Simulation summary

Within r²SCAN+rVV10, Tl2CdSnTe4 (I-42m) is found to have a unit cell volume (16 atoms) of 525.1 Å³ and a volume per atom of 32.82 Å³.
Within SevenNet-l3i5 (machine-learned potential), ordered Mn2Ga0.5Al0.5 (Cmmm) (remark: doubtful: it relaxed to a cell whose proportions differ from the given one's by over 8%) is found to have a unit cell volume of 146.4 Å³ and a number of atoms in the cell of 12.
Within PBEsol+U, CrVF6 (R-3) is found to have a unit cell volume (hexagonal axes, 24 atoms) of 282.4 Å³.
Within PET-MAD-S 1.6 (machine-learned potential), Al (R-3m) is found to have a unit cell volume (hexagonal axes, 36 atoms) of 848.1 Å³.
Within MACE-MPA-0+D3(BJ) (machine-learned potential), ZrTi3S5O3 (Amm2) is found to have a unit cell volume of 407.1 Å³, a number of atoms in the cell of 24 and a volume per atom of 16.96 Å³.
Within DFT-PBEsol, Al2BiSbO8 (Cmmm) is found to have a unit cell volume of 258.2 Å³, a number of formula units Z of 2 and a volume per atom of 10.76 Å³.
TlFe5Te8 (P2) was studied in r²SCAN+rVV10, where its unit cell volume (Z = 1) equals 437.2 Å³.
Within DFT-PBEsol, Pb4SnSe5 (R-3m) is found to have a unit cell volume (hexagonal axes) of 839.1 Å³, a number of formula units Z of 3 and a volume per atom of 27.97 Å³.
Within SevenNet-0 (machine-learned potential), CuS (P3m1) is found to have a unit cell volume (16 atoms) of 281.8 Å³.
ScAsO4 (I4_1/a) was studied in DFT-r2SCAN, where its unit cell volume equals 247.9 Å³, its number of formula units Z equals 4 and its volume per atom equals 10.33 Å³.
Within DFT-r2SCAN, NbRuPtAl (I-4m2) is found to have a unit cell volume (Z = 2) of 121.0 Å³.
Within OFR2, WMoSn (I4/mmm) is found to have a unit cell volume of 221.6 Å³ and a number of formula units Z of 4.